DFT results

AlAs(110)/ZnSnP2(110) heterostructure, fit 4 | r2SCAN+rVV10 with HSE06 band edges (remark: this method missed its lab check) | valence offset (film less substrate) -0.21 eV | conduction offset (film less substrate) 0.05 eV
D03 Fe3Co (#225) | DFT-PBEsol | electron phonon coupling lambda (carriers by spin, minority) 0.29 | transport electron phonon coupling (carriers by spin, minority) 0.31
Ag4Au2TaNbSe3S5 (#6) | DFT-PBEsol | mean electron effective mass 0.36 m_e
Zr3S4Se2 (#12), same cell size and shape as Sn3S4Se2 | DFT (LDA) | theoretical smallest direct gap 0.588 eV
B19 VPt, uniaxially strained by +4.5% along [001], zero transverse strain | PET-OMAD-S (machine-learned potential) | lowest optical phonon at the zone centre (negative if imaginary) 83.67 cm⁻¹
PbZrO3 (P21/c), electrons | r2SCAN + SOC | Seebeck coefficient at 600 K (doping 1e+18 per cm³) -711 μV/K | Seebeck coefficient at 600 K (doping 1e+19 per cm³) -513 μV/K | Seebeck coefficient at 600 K (doping 1e+20 per cm³) -316 μV/K | Seebeck coefficient at 600 K (doping 1e+21 per cm³) -131 μV/K
Sr4Ta2O9(10-10) (#176), top layer 2 Sr (out of Sr2Ta2), then 2 O, O, O, 2 Ta (out of Sr2Ta2) and 2 O, from the bulk band edges | DFT-HSE06 | surface electron affinity -0.88 eV
BaPbAl4Se4Te4 (C222) | SCAN | formation energy -0.95 eV/atom
Sr5Mo2N7 (P-1), holes | HSE06 + SOC (remark: The holes are so heavy that they may hop rather than move in bands, which the calculation assumes) | highest power factor over relaxation time (300 K) 3.0 ×10¹⁰ W/(m K² s) | highest power factor over relaxation time (600 K) 2.1 ×10¹⁰ W/(m K² s) | highest power factor over relaxation time (900 K) 1.5 ×10¹⁰ W/(m K² s)
Zn2TeSe (#160), Ag substituting for Zn | a hydrogen-like model (on r2SCAN+rVV10's band mass) (remark: a hydrogen-like estimate) | defect's acceptor level, above the valence-band top 0.06 eV | defect's deepest level, from the nearer band edge 0.06 eV
TiRh3 (#221) | DFT-r2SCAN | plasma frequency 6.08 eV | rms Fermi velocity 4.92 ×10⁵ m/s | resistivity times mean free path 7.13 ×10⁻¹⁶ Ω m²
Y3Cu5Al6 (#59) | DFT-r2SCAN | plasma frequency 2.97 eV | rms Fermi velocity 4.05 ×10⁵ m/s | resistivity times mean free path 24.8 ×10⁻¹⁶ Ω m² | lowest plasma frequency 1.80 eV | highest plasma frequency 4.01 eV | resistivity times mean free path along best axis 14.6 ×10⁻¹⁶ Ω m²
Mg2GeO4 (#74), N substituting for O, Wyck. 8i, x/a = 0.22, y/b = 0.25, z/c = 0.0 | DFT-HSE06 | transition level above valence band (0/-1) 2.56 eV | transition level below conduction band (0/-1) 2.37 eV
GeSiS4 (#82), hole-type charge carriers | HSE06 + SOC | Seebeck coefficient at 900 K (doping 1e+18 per cm³) 832 μV/K | Seebeck coefficient at 900 K (doping 1e+19 per cm³) 633 μV/K | Seebeck coefficient at 900 K (doping 1e+20 per cm³) 435 μV/K | Seebeck coefficient at 900 K (doping 1e+21 per cm³) 240 μV/K
Mn4GeSe8 (F-43m) | DFT-r2SCAN | elastic constant (C11) 63.9 GPa | elastic constant (C12) 37.5 GPa | elastic constant (C44) 24.5 GPa
CsCa(NO2)3 (#146) | DFT-r2SCAN | shear modulus 14 GPa | Young's modulus 36 GPa